Compound & Space group & Method & Remark & Result \\
\hline
Ba$_{3}$TiO$_{5}$ & I4/mcm & MACE-MPA-0 (machine-learned potential) & - & cell volume (36 atoms) 670.8 Å³ \\
TlSb(PO$_{4}$)$_{2}$ & P$\bar{3}$ & r²SCAN+rVV10 & - & cell volume 169.2 Å³; number of atoms in the cell 12; volume per atom 14.10 Å³ \\
HgScAu$_{2}$Si$_{2}$ & Amm2 & r²SCAN+SOC & - & cell volume (Z = 2) 219.3 Å³ \\
Al$_{4}$P$_{2}$AsSb & Pmm2 & PET-MAD-S 1.6+D3(BJ) (machine-learned potential) & - & cell volume 182.6 Å³; number of formula units Z 1 \\
C$_{10}$H$_{4}$Cl$_{2}$N$_{4}$S$_{4}$ & P2$_{1}$/c & HSE06+D3 & - & cell volume 707.4 Å³; number of atoms in the cell 48 \\
BaCu$_{2}$Se$_{2}$ & I4/mmm & GGA-PBEsol & - & cell volume 206.0 Å³; number of formula units Z 2 \\
ScAl$_{4}$P$_{5}$ & I$\bar{4}$ & PET-OMat-S (machine-learned potential) & - & cell volume 439.2 Å³; number of formula units Z 2 \\
TiHfV$_{2}$N$_{4}$ & P3m1 & GGA-PBEsol & - & cell volume 88.96 Å³; number of formula units Z 1; volume per atom 11.12 Å³ \\
Mn$_{6}$CoAl & P4/mmm & LDA & doubtful & cell volume (Z = 1) 84.28 Å³ \\
RbAcMo2O8 & P4/nnc & r²SCAN & - & cell volume 412.1 Å³; number of formula units Z 2 \\
B₂S₄Zn & I-4, tetragonal & r²SCAN & - & cell volume (14 atoms) 219.7 Å³ \\
Ta$_{5}$Nb$_{2}$Ru$_{7}$ & P4/mmm & MACE-MPA-0 (machine-learned potential) & - & cell volume 226.4 Å³; number of formula units Z 1 \\